Calculations on C12H8CoN10 (C2/m, monoclinic) with HSE yield a theoretical smallest direct band-gap energy E_g,dir of 3.10 eV. Calculations on BaGa2Li2N2O2 (P42/m, tetragonal) with DFT-LDA yield a theoretical smallest direct band-gap energy E_g,dir of 2.63 eV.